When the (201̄) monoclinic BiO₂ surface in C2/c, monoclinic is calculated with r2SCAN+rVV10, the surface energy per unit area is 1.12 J m-2.